| crystal | symmetry | method | remark | result |
|---|---|---|---|---|
| anyuiite (AuPb₂) | - | RPBE | - | cell volume V (Z = 4) 334.1 Å³; volume per atom 27.84 Å³ |
| hcp Ag | P6₃/mmc | DFT (r2SCAN) | - | volume of the conventional unit cell 34.77 Å³; number of atoms in the cell 2; volume per atom 17.39 Å³ |
| Ru₂AuGa₄ | I4/mmm | HISS+SOC | - | unit cell volume (14 atoms) 215.5 Å³ |
| 1T-NiTe₂ | P-3m1 | AM05 | - | unit cell volume (Z = 1) 66.94 Å³ |
| NbWCo₂ | P-3 | DFT (r2SCAN) | - | volume of the conventional unit cell 1124 Å³; number of atoms in the cell 80 |
| Mg₃Y₄Co₂ | P2/m | hybrid DFT (HSE06) | - | unit cell volume (9 atoms) 215.7 Å³ |
| In₃Li₅O₄ | C2/m | MACE-MPA-0 (machine-learned potential) | doubtful: it relaxed to a cell whose proportions differ from the given one's by over 8% | cell volume (Z = 2) 324.3 Å³ |
| α-CsCl | Pm-3m | DFT (PBEsol) | - | conventional cell volume (2 atoms) 67.48 Å³; volume per atom 33.74 Å³ |
| NaNO2 | Imm2 | hybrid DFT (HSE06) | - | volume of the conventional unit cell 107.9 Å³; number of formula units Z 2 |
| LaYPtRh | Amm2 | hybrid DFT (HSE06) | - | volume of the unit cell 183.4 Å³; number of atoms in the cell 8; volume per atom 22.93 Å³ |
| Hg₃ZnTe₄ | I-42m | r2SCAN+rVV10 | - | unit cell volume 526.7 Å³; number of formula units Z 2 |
| YSc₅Se₃S₃ | Cm | DFT (PBEsol) | - | unit cell volume 454.8 Å³; number of formula units Z 2; volume per atom 18.95 Å³ |
| YNiAl | P-62m | DFT (PBEsol) | - | conventional cell volume 158.6 Å³; number of atoms in the cell 9; volume per atom 17.62 Å³ |
| Zr₂AlN MAX phase | - | DFT (r2SCAN) | - | cell volume V 131.2 Å³; number of formula units Z 2; volume per atom 16.40 Å³ |
| NbTaZr₂Si₄ | Pmmm | PET-MAD-S 1.6 (machine-learned potential) | - | volume of the unit cell (8 atoms) 135.6 Å³ |
| Cu₂SiO₃ | Imm2 | DFT (PBEsol) | - | unit cell volume (Z = 2) 127.2 Å³ |